[r2SCAN+rVV10 with HSE06 band edges] rhombohedral TlNdS2 (R-3m), cobalt atom occupying a neodymium lattice site (remark: further charges may be stable; 4f levels left out): (−1/−2) charge transition level above the VBM = 0.98 eV, (−1/−2) charge transition level below the CBM = 1.18 eV
[r2SCAN with HSE06 band edges] orthorhombic Zn3BeO4 (Pmn2_1), interstitial zinc (remark: further charges may be stable): (+2/+1) charge transition level above the VBM = 3.26 eV, (+2/+1) charge transition level below the CBM = 0.22 eV, (+1/0) charge transition level below the CBM = 0.06 eV
[HSE] monoclinic NbSeCl3 (P2/c), vacant chlorine site, 4g (0.36, 0.29, 0.07): (+1/0) charge transition level above the VBM = 0.64 eV, (+1/0) charge transition level below the CBM = 1.17 eV
[HSE] GaN, boron atom occupying a gallium lattice site paired with interstitial gallium: (+1/0) charge transition level above the VBM = 3.05 eV, (+1/0) charge transition level below the CBM = 0.15 eV
[r2SCAN with HSE06 band edges] MgZn4S5 (P3m1), Mg vacancy, site 1a at 0 0 0: (−1/−2) charge transition level above the VBM = 1.29 eV, (−1/−2) charge transition level below the CBM = 2.16 eV
[HSE] R-Nb2O5, molybdenum atom occupying a niobium lattice site: (+1/0) charge transition level above the VBM = 2.65 eV, (+1/0) charge transition level below the CBM = 1.16 eV
[r2SCAN with HSE06 band edges] cubic ordered Mg0.75Hg0.25S (P-43m), antisite sulfur on the mercury sublattice: (+2/+1) charge transition level above the VBM = 0.45 eV, (+2/+1) charge transition level below the CBM = 2.53 eV, (+1/0) charge transition level above the VBM = 0.96 eV, (+1/0) charge transition level below the CBM = 2.02 eV, (0/−1) charge transition level above the VBM = 2.12 eV, (0/−1) charge transition level below the CBM = 0.86 eV
[r²SCAN] monoclinic InGaZnO4 (P2/m), lithium atom occupying a zinc lattice site paired with a tungsten atom occupying an indium lattice site, long-range-ordered alloy: (+2/+1) charge transition level above the VBM = 1.51 eV, (+1/0) charge transition level above the VBM = 2.14 eV
[r2SCAN with HSE06 band edges] inverse spinel Zn2SnO4 (Imma), lithium atom occupying a zinc lattice site, crystallographic site 4c, frac. coords. [0.25, 0.25, 0.25] (remark: further charges may be stable): (0/−1) charge transition level above the VBM = 0.76 eV, (0/−1) charge transition level below the CBM = 2.06 eV
[r2SCAN with HSE06 band edges] orthorhombic KCa4(BO3)3 (Ama2), vacant oxygen site, 4b site (0.25, 0.03, 0.59) (remark: further charges may be stable): (+2/0) charge transition level above the VBM = 3.71 eV, (+2/0) charge transition level below the CBM = 2.78 eV, (0/−1) charge transition level above the VBM = 5.83 eV, (0/−1) charge transition level below the CBM = 0.66 eV, (−1/−2) charge transition level above the VBM = 6.08 eV, (−1/−2) charge transition level below the CBM = 0.40 eV
[r2SCAN+rVV10 with HSE06 band edges] trigonal Mg2Ga2SeS4 (P-3m1), vacant gallium site (remark: further charges may be stable): (−2/−3) charge transition level above the VBM = 0.92 eV, (−2/−3) charge transition level below the CBM = 0.42 eV
[PBE0] AlN, interstitial hydrogen atom paired with interstitial nitrogen (remark: H_i–N_i(-4) may not be converged): (−2/−4) charge transition level above the VBM = 5.78 eV